Computed values

With PBEsol+DMFT, we obtain for Cr3NiP4 [Pm] an electronic heat capacity coefficient γ of 33.144 mJ/(mol K²).
With r2SCAN+rVV10, harmonic, we obtain for In2 K2 Te3 [C2/m, #12] a ratio of the lowest phonon gap's upper edge to its lower (1 if there is no gap) by r2SCAN of 1.08, a zero-point energy by r2SCAN of 18.3 meV per atom and a vibrational entropy at 298 K by r2SCAN of 329.7 J/(mol K).
With r2SCAN meta-GGA, we obtain for Ga3 Nb1 Ru4 [Pmmm, #47] an energy above hull of 53 meV/atom, a cohesive energy of 5.44 eV/atom, a states at Fermi level of 0.46 per eV per atom, an unenhanced Sommerfeld coefficient of 8.64 mJ/(mol K²) and a density of 10.42 g/cm³.
Calculations on Mg4 O9 Sb2 [P-3c1, #165] with r2SCAN meta-GGA yield a vibrational entropy (50 K) of 6 J/(mol K), a vibrational entropy (100 K) of 36 J/(mol K), a vibrational entropy (200 K) of 130 J/(mol K), a vibrational entropy (298 K) of 226 J/(mol K), a vibrational entropy (600 K) of 444 J/(mol K) and a vibrational entropy (1000 K) of 626 J/(mol K).
Calculations on Nb1 Ni2 [Fd-3m, #227] with PBEsol+DMFT yield an electronic heat capacity coefficient γ of 17.271 mJ/(mol K²).
Calculations on PrZr3F15 [R3m] with r2SCAN meta-GGA yield a vibrational entropy (50 K) of 49 J/(mol K), a vibrational entropy (100 K) of 146 J/(mol K), a vibrational entropy (200 K) of 336 J/(mol K), a vibrational entropy (298 K) of 486 J/(mol K), a vibrational entropy (600 K) of 787 J/(mol K) and a vibrational entropy (1000 K) of 1022 J/(mol K).
Calculations on Ba6 Cu2 Zn1 [Immm, #71] with r2SCAN meta-GGA yield an energy above hull of 63 meV/atom, a cohesive energy of 2.39 eV/atom, a states at Fermi level of 0.63 per eV per atom, an unenhanced Sommerfeld coefficient of 13.32 mJ/(mol K²) and a density of 4.54 g/cm³.
Calculations on Ge1 Na2 O6 Te1 [P-31c, #163] with r2SCAN meta-GGA yield an isochoric heat capacity (50 K) of 21 J/(mol K), an isochoric heat capacity (100 K) of 69 J/(mol K), an isochoric heat capacity (200 K) of 142 J/(mol K), an isochoric heat capacity (298 K) of 184 J/(mol K), an isochoric heat capacity (600 K) of 229 J/(mol K) and an isochoric heat capacity (1000 K) of 242 J/(mol K).
Calculations on ScInSe2 [P63/mmc] with PBEsol, harmonic, at constant volume yield a harmonic heat capacity at 298 K by PBEsol of 96.0 J/(mol K).
Calculations on melt-quenched amorphous CH (atomic ratio C:H = 81:19, density 2.298 g/cm³) with r2SCAN+rVV10 (remark: a learned potential made the glass) yield a vibrational entropy at 300 K of 0.570 k_B per atom and a zero-point energy of 194 meV/atom.
With r2SCAN meta-GGA, we obtain for Ti2CoAg [P4/mmm] an energy above hull of 117 meV/atom, a cohesive energy of 4.35 eV/atom, a states at Fermi level of 0.81 per eV per atom, an unenhanced Sommerfeld coefficient of 7.60 mJ/(mol K²) and a density of 7.16 g/cm³.
Calculations on orthorhombic lead(II) bromide (PbBr2) (4 GPa) with PET-OMAD-S (machine-learned potential) yield a lowest optical phonon at the zone centre (negative if imaginary) of 25.80 cm⁻¹, a mean linear thermal expansion coefficient at 300 K of 17.83 10⁻⁶/K, a mean Grüneisen parameter at 300 K of 1.672, a heat capacity at constant pressure at 300 K of 75.42 J/(mol K) and an entropy at 298.15 K of 146.16 J/(mol K). Experimentally, PbBr2 (C23, Pnma) at ambient pressure has a standard entropy of 161.4 J/(mol K) (298 K). Experimentally, PbBr2 (Pnma) at ambient pressure has a heat capacity of 80.12 J/(mol K) (298 K).
Calculations on ordered LaSb0.5P0.5 [P4/mmm, #123] with r2SCAN+rVV10 yield an energy above hull of 93 meV/atom, a cohesive energy of 5.28 eV/atom, a states at Fermi level of 0.04 per eV per atom, an unenhanced Sommerfeld coefficient of 0.18 mJ/(mol K²), a density of 5.69 g/cm³ and a formation energy with spin-orbit coupling of -1.580 eV/atom.
Calculations on Hf2 N1 Ti1 [Immm, #71] with r2SCAN meta-GGA yield an isochoric heat capacity (50 K) of 23.6 J/(mol K), an isochoric heat capacity (100 K) of 50.8 J/(mol K), an isochoric heat capacity (200 K) of 74.4 J/(mol K), an isochoric heat capacity (298 K) of 85.2 J/(mol K), an isochoric heat capacity (600 K) of 95.2 J/(mol K) and an isochoric heat capacity (1000 K) of 98.0 J/(mol K).
Calculations on Al5 Mg4 [P6_3/mmc, #194] with r2SCAN meta-GGA yield an energy above hull of 88 meV/atom, a cohesive energy of 2.68 eV/atom, a states at Fermi level of 0.41 per eV per atom, an unenhanced Sommerfeld coefficient of 8.73 mJ/(mol K²) and a density of 2.06 g/cm³.
Calculations on alpha-Ga2O3 [R-3c] with r2SCAN meta-GGA yield an isochoric heat capacity (50 K) of 8.0 J/(mol K), an isochoric heat capacity (100 K) of 30.5 J/(mol K), an isochoric heat capacity (200 K) of 70.0 J/(mol K), an isochoric heat capacity (298 K) of 92.0 J/(mol K), an isochoric heat capacity (600 K) of 114.5 J/(mol K) and an isochoric heat capacity (1000 K) of 121.0 J/(mol K). Experimentally, Ga2O3 (rhombic) has a heat capacity of 92.1 J/(mol K) (298 K).
With r2SCAN+rVV10, we obtain for melt-quenched amorphous Se0.95Ag0.05 (remark: a learned potential made the glass) a vibrational entropy at 300 K of 5.45 k_B per atom and a zero-point energy of 23.2 meV/atom.
Calculations on Ca1 Ge2 Pt1 [Cmcm, #63] with r2SCAN meta-GGA yield an energy above hull of 33 meV/atom, a cohesive energy of 4.64 eV/atom, a states at Fermi level of 0.38 per eV per atom, an unenhanced Sommerfeld coefficient of 3.56 mJ/(mol K²), a density of 7.75 g/cm³ and a formation energy with spin-orbit coupling of -0.747 eV/atom.
With r2SCAN meta-GGA, we obtain for Co1 Cu2 La8 [C2/m, #12] an energy above hull of 53 meV/atom, a cohesive energy of 4.03 eV/atom, a states at Fermi level of 0.98 per eV per atom, an unenhanced Sommerfeld coefficient of 25.5 mJ/(mol K²) and a density of 6.26 g/cm³.
Calculations on Ba5 Hg1 [C2/m, #12] with r2SCAN meta-GGA yield an energy above hull of 14 meV/atom, a cohesive energy of 1.98 eV/atom, a states at Fermi level of 0.96 per eV per atom, an unenhanced Sommerfeld coefficient of 13.50 mJ/(mol K²), a density of 4.41 g/cm³ and a formation energy with spin-orbit coupling of -0.220 eV/atom.
With r2SCAN meta-GGA, we obtain for Sb-doped PtAl (Sb on 2/12 Al sites) (remark: it fails the test of stability) a volume change on forming from the elements of -8.81 %, a heat of formation of -0.877 eV/atom and an energy above competing phases of 0.13 eV/atom.
Calculations on the Ge2 Ni2 Sr1 (1 0 1) surface [I4/mmm, #139] (t_film = 3.8 Å) with PBEsol+DMFT yield an electronic heat capacity coefficient γ of 4.740 mJ/(mol K²).
With r2SCAN meta-GGA, we obtain for the Au2Pb crystal a volume change on forming from the elements of -2.11 %, a heat of formation of -17.88 kJ/mol, an energy above competing phases of -6.06 kJ/mol, a Young's modulus of 58.300 GPa, a bulk modulus of 92.9 GPa and a shear modulus of 20.9 GPa.
With r2SCAN meta-GGA, we obtain for As3 P2 Sc6 Te1 [C2/m, #12] an energy above hull of 36 meV/atom, a cohesive energy of 5.07 eV/atom, a states at Fermi level of 0.19 per eV per atom, an unenhanced Sommerfeld coefficient of 5.4 mJ/(mol K²), a density of 4.57 g/cm³ and a formation energy with spin-orbit coupling of -1.588 eV/atom.